Formula & Symmetry & Method & Mass per unit volume [g cm⁻³] & Formation energy with respect to competing phases [meV atom⁻¹] & Cohesive energy E$_c$ [eV/atom] \\
\hline
RhLi$_3$F$_6$ & R3 & DFT (r2SCAN) & 3.96 & -10 & 4.19 \\